| crystal | symmetry | theory | result |
|---|---|---|---|
| TiBaCs₂S₄ | P3̄m1, No. 164 | PET-OMat-S (machine-learned potential) | conventional cell volume 241.1 Å³; number of formula units Z 1 |
| GaSb3Se4Te2 | R3m | DFT-LDA | conventional cell volume (hexagonal axes, 30 atoms) 775.5 Å³ |
| Sb₈Te₃S₉ | Pm, No. 6 | r²SCAN+D3(BJ) | conventional cell volume 537.8 Å³; number of formula units Z 1 |
| Cu | Fm-3m | rVV10 | conventional cell volume (4 atoms) 48.71 Å³; volume per atom 12.18 Å³ |
| Y2MnRu3Si4 | C222 | MACE-MPA-0 (machine-learned potential) | conventional cell volume 335.4 Å³; number of atoms in the cell 20 |
| SnSi5C6 | Pm | PET-MAD-S 1.6 (machine-learned potential) | conventional cell volume 134.9 Å³; number of formula units Z 1 |
| HgAl2Te4 | I-4 | DFT (r2SCAN) | conventional cell volume 461.5 Å³; number of formula units Z 2; volume per atom 32.96 Å³ |
| EuZnSi | P63/mmc | DFT (r2SCAN) | conventional cell volume (Z = 2) 132.0 Å³ |